Simulation summary

Calculations on La$_5$Y$_3$S$_8$ in R$\bar{3}$m with DFT-r2SCAN yield an elastic constant (C11) of 143 GPa, an elastic constant (C12) of 45.6 GPa, an elastic constant (C13) of 75.6 GPa, an elastic constant (C33) of 119 GPa, an elastic constant (C44) of 70.3 GPa and an elastic constant (C14) of -31.2 GPa. With r2SCAN+rVV10, we obtain for K2MnTe2 in Ibam a quadrupole coupling size (Mn) of 6.22 MHz, a highest NQR line (Mn) of 1.80 MHz, a field gradient Vzz (Te) of -10.6 ×10²¹ V/m² and a field gradient's asymmetry (Te) of 0.37. Calculations on La$_2$SnTe$_5$ in Pbam with r2SCAN+rVV10 yield a states at the Fermi level of 0.33 per eV per atom. Calculations on SrMg$_8$Ga$_4$ in I4/mmm with DFT-r2SCAN yield an electrons per atom (filled shells, Ga 4s) of 1.5, a band centre from the Fermi level (filled shells, Ga 4s) of -6.21 eV, an electrons per atom (filled shells, Ga 4p) of 3.3 and a band centre from the Fermi level (filled shells, Ga 4p) of -2.77 eV. With PBEsol+DMFT, we obtain for YCu$_2$O$_4$ in I4$_1$/a a largest lasting moment of a d shell in the paramagnet of 0.321 μB, a largest instantaneous moment of a d shell of 0.864 μB and a mass enhancement of the quasiparticles of 2.089. Calculations on Hf$_2$ZnAl$_3$ in R$\bar{3}$m with DFT-r2SCAN yield a bulk modulus of 128 GPa. With r2SCAN+U, we obtain for MnFeO$_3$ in P$\bar{1}$ a volume of 10.2 Å³ per atom. Calculations on Cr$_2$PaTiO$_8$ in I$\bar{4}$m2 with r2SCAN+U yield a net moment of 0.42 μB per atom. Calculations on a N substitutional on Se in ordered MgSe$_{0.8}$S$_{0.2}$ in Immm (site 4j at 0.5 0 0.3, in the growth that favours it most) with r2SCAN with HSE06 band edges (remark: further charges may be stable) yield a formation energy with Fermi level in mid gap of 1.21 eV. Calculations on CsLaTi$_2$O$_6$ in P4/mmm with rSCAN (remark: doubtful: it includes the strain energy of another functional's geometry) yield an energy of formation of -3.25 eV per atom. Calculations on MnPt$_6$In in P4/mmm with DFT-r2SCAN yield a magnetisation of 0.44 T and a spin polarisation at Fermi level of 16 %. With HSE12s, we obtain for a thin film exposing the (100) face of Ag$_4$Al$_3$ (about 11 Å thick ({211} on the underlying cubic axes), with Li for the outermost Ag) a density of states within about 0.2 eV of the Fermi level of 0.303 states/eV per atom. With DFT-r2SCAN, we obtain for c-BAs a density of 5.192 g/cm³, a mean distance to the nearest neighbour of 2.073 Å, a lattice constant a of 4.787 Å and a mean distance from the As site to its 4 nearest neighbours of 2.073 Å. In the lab, BAs (F-43m) shows a density of 5.22 g/cm³ (zincblende, 300 K) and a = 4.78 Å (zincblende, 298 K). Calculations on CsTlCuCl$_6$ in C2 with r2SCAN+rVV10 yield a sizes of spin moments (with spin-orbit coupling, Cu) of 0.58 μB and a net spin moment (with spin-orbit coupling) of 1.00 μB per formula unit. Calculations on V$_2$MoCr in F$\bar{4}$3m with HSE12s yield a lowest optical phonon at the zone centre (negative if imaginary) of 247.9 cm⁻¹. Calculations on Ag(111) on CaWO4(001) (scheelite structure) with r2SCAN+rVV10 with HSE06 band edges yield an electron barrier of 1.09 eV. Calculations on Zr$_2$Pd$_2$InSb in I$\bar{4}$2d with DFT-r2SCAN yield a vibrational free energy (50 K) of 27 meV/atom, a vibrational free energy (100 K) of 24 meV/atom, a vibrational free energy (200 K) of 4 meV/atom, a vibrational free energy (298 K) of -27 meV/atom, a vibrational free energy (600 K) of -166 meV/atom and a vibrational free energy (1000 K) of -410 meV/atom. With r2SCAN+rVV10, we obtain for C$_2$H$_2$N$_4$O$_2$ in P2$_1$/c a calculated band gap of 2.98 eV. Calculations on CsAlP$_2$Se$_6$S in C2 with r2SCAN+rVV10 yield an energy of formation of -0.59 eV per atom. With DFT-r2SCAN, we obtain for MoCo2Ru in Pmm2 a nearest neighbours (Co–Ru) of 2.52 Å, a nearest neighbours (Co–Co) of 2.57 Å and a nearest neighbours (Mo–Co) of 2.60 Å. Calculations on NaCa$_2$AsO in P4/mmm with DFT-r2SCAN yield an energy of formation of -1.87 eV per atom. With DFT-HSE06, we obtain for a W substitutional on In in bixbyite In$_2$O$_3$ a net spin moment (charge +3) of 0 μB. Calculations on As$_2$Te$_2$S in R$\bar{3}$m with HSE06+D3 yield a net moment of 0.00 μB per atom. Calculations on Ag$_4$Au$_5$Sn in P4/mmm with DFT-r2SCAN yield a mean interband ε2 from 800 to 2500 nm of 42. With DFT-r2SCAN, we obtain for MgNb$_5$O$_8$ in P4/m a plasma frequency of 2.41 eV, a rms Fermi velocity of 4.57 ×10⁵ m/s, a resistivity times mean free path of 40.4 ×10⁻¹⁶ Ω m², a lowest plasma frequency of 2.25 eV, a highest plasma frequency of 2.71 eV and a resistivity times mean free path along best axis of 37.2 ×10⁻¹⁶ Ω m². Calculations on CoRuIr$_2$ in I4/mmm with DFT-r2SCAN yield a states at the Fermi level per eV per atom of its element (Co 3d) of 1.22, a states at the Fermi level per eV per atom of its element (Ru 4d) of 1.30 and a states at the Fermi level per eV per atom of its element (Ir 5d) of 0.80. Calculations on GaTeI in P$\bar{1}$ with rVV10 yield a lattice constant a of 4.225 Å, a lattice constant b of 7.245 Å, a lattice constant c of 8.135 Å, a density of 5.038 g/cm³, a mean distance to the nearest neighbour of 2.627 Å and a mean distance from Ga to its 4 nearest neighbours of 2.690 Å. Experiment gives GaTeI (phase not stated) a density of 4.75 g/cm³. Calculations on La$_2$CoSi$_2$ in C2/m with DFT-r2SCAN yield a plasma frequency of 0.89 eV, a rms Fermi velocity of 1.54 ×10⁵ m/s, a resistivity times mean free path of 103 ×10⁻¹⁶ Ω m², a lowest plasma frequency of 0.73 eV, a highest plasma frequency of 1.11 eV and a resistivity times mean free path along best axis of 72.6 ×10⁻¹⁶ Ω m². Calculations on a Ni$_3$Si contact on 3C-SiC (110) with r2SCAN with HSE06 band edges (remark: this method failed its lab check) yield an electron barrier of 0.70 eV and a hole barrier of 1.52 eV. Calculations on a missing O atom in La$_2$YRhO$_6$ in P2$_1$/c (site 4e at 0.15 0.04 0.26) with r2SCAN with HSE06 band edges (remark: further charges may be stable) yield a zero phonon line (electron capture at charge +1) of 2.34 eV, a relaxation energy (electron capture at charge +1) of 0.82 eV, a mean phonon energy (electron capture at charge +1) of 42 meV, a lower bound on the Huang Rhys factor (electron capture at charge +1) of 19.4, a classical barrier to nonradiative capture (electron capture at charge +1) of 0.71 eV and an emission peak if radiative (electron capture at charge +1) of 1.52 eV. Calculations on N on O's site in Li2TaNbO6 in R3 (site 9b at 0.05 0.7 0.28) with r2SCAN with HSE06 band edges yield a zero phonon line (electron capture at charge 0) of 3.11 eV, a relaxation energy (electron capture at charge 0) of 1.24 eV, a mean phonon energy (electron capture at charge 0) of 64 meV, a lower bound on the Huang Rhys factor (electron capture at charge 0) of 19.4, a classical barrier to nonradiative capture (electron capture at charge 0) of 0.70 eV and an emission peak if radiative (electron capture at charge 0) of 1.87 eV. With DFT-r2SCAN, we obtain for Ca2MgPt3Si4 in P-4m2 a mean Bader basin volume (Ca) of 13.2 Å³, a mean Bader basin volume (Mg) of 5.7 Å³, a mean Bader basin volume (Pt) of 27.2 Å³ and a mean Bader basin volume (Si) of 16.4 Å³.